DFT results

Task: estimate the rMGGAC result for Ba2CN2H2 [P-3m1, No. 164].
Answer: me* 1.07 m₀

Task: estimate the PBEsol result for TaCuGe [P63/mmc, No. 194].
Answer: lowest zone-centre optic mode frequency (negative when imaginary) 70.38 cm-1

Q: What does r2SCAN+rVV10 give for C2H4N8O2Rb2 [P21/c, No. 14]?
A: The first-neighbor distance r(O–H) is 0.98 angstrom, the shortest N–N distance is 1.31 angstrom, the first-neighbor distance r(C–N) is 1.34 angstrom and the first-neighbor distance r(Rb–O) is 2.93 angstrom.

Q: What does r2SCAN give for the (110) TaRuCoGa surface [F-43m, No. 216] (thickness t = 4.3 Å)?
A: The near-Fermi-level density of states (DOS, window half-width ≈ 0.2 eV) is 0.532 states/eV per atom, the degree of spin polarisation around EF is -37.20 % and the largest local magnetic moment (spin contribution) is 0.694 Bohr magnetons.

Task: estimate the r2SCAN result for Ga4GeSb2Te [Fmm2, No. 42] (atomic ordering with Fmm2 symmetry).
Answer: mean atomic volume 27.7 A^3/atom

Q: What does the study of doping limits (r2SCAN, against HSE06's band edges) give for KGaAs4 [Pnma, No. 62]?
A: The Fermi-level limit for hole doping, measured upward from the top of the valence band is 0.00 eV and the EC − EF at the n-type doping limit is -0.22 eV.

Task: estimate the r2SCAN and HSE06 result for Gd3Lu13O24 [C2, No. 5].
Answer: maximum thickness-shear electromechanical coupling coefficient k² 0.0 %, maximum effective transverse piezoelectric coefficient e31,f 0.05 C m⁻² and largest energy harvesting figure of merit e31,f²/ε 0.03 GPa

Task: estimate the r2SCAN+rVV10 result for melt-quenched amorphous Al0.81Hf0.14Zr0.05O1.595 (remark: a learned potential made the glass).
Answer: mass per unit volume 4.412 g cm⁻³, Young modulus 155.279 GPa, mean number of nearest neighbours around a cation 4.948, average bond length 1.887 angstrom and E_form -3.318 eV per atom

Task: estimate the r2SCAN result for BaO2 [P21/c].
Answer: εs 11.5
As measured, BaO2 (I4/mmm) has a static permittivity of 10.7 (298 K, at 2 MHz).

Task: estimate the HSE06 result for a Br-for-Se substitution (Br_{Se}) in Ag3PSe4 [Pmn21, No. 31] (2a (0, 0.81, 0.07)).
Answer: charge-state transition level (1+/0) referenced to the VBM 0.74 eV, charge-state transition level (1+/0) under the CBM 0.67 eV, charge-state transition level (0/1-) referenced to the VBM 0.75 eV and charge-state transition level (0/1-) under the CBM 0.66 eV

Q: What does GW (G0W0@r2SCAN) give for BaSnF4 [P4/nmm]?
A: The theoretical smallest valence-to-conduction band separation at the same k-point is 5.94 eV, the Z_VBM is 0.81, the quasiparticle residue at the bottom of the conduction band is 0.83, the theoretical band gap including spin-orbit coupling is 5.82 eV and the theoretical minimum direct band gap with spin-orbit coupling is 5.92 eV.

Task: estimate the r2SCAN+SOC result for electrons in SrV2O2F8 [C2/m] (remark: The electrons are so heavy that they may hop rather than move in bands, which the calculation assumes).
Answer: 300 K Seebeck coefficient when doped to 1e+18 carriers per cubic centimeter -793 uV/K, 300 K Seebeck coefficient when doped to 1e+19 carriers per cubic centimeter -595 uV/K, 300 K Seebeck coefficient when doped to 1e+20 carriers per cubic centimeter -397 uV/K and 300 K Seebeck coefficient when doped to 1e+21 carriers per cubic centimeter -204 uV/K

Task: estimate the r2SCAN result for BeGa2O4 [Pnma, No. 62].
Answer: modulus of rigidity (G) 115 GPa and Young modulus 293 GPa

Q: What does r2SCAN give for Ta3Mn8Zn [P3m1, No. 156]?
A: The magnetic moment per atom is 0.00 μ_B/atom.

Task: estimate the r2SCAN result for SrPd2Si2 [P4/nmm, No. 129].
Answer: principal component of the electric field gradient at the strontium site 1.40 ×10²¹ V/m², ηQ(Sr) 0.00, Sr quadrupolar coupling magnitude 10.3 MHz and highest Sr NQR frequency 1.72 MHz

Q: What does r2SCAN give for a-Si0.8Pr0.2O1.9 deposited on GaN (remark: a learned potential made the glass)?
A: The mass density of the insulator is 3.205 g cm⁻³ and the ε∞ of the gate dielectric is 2.525.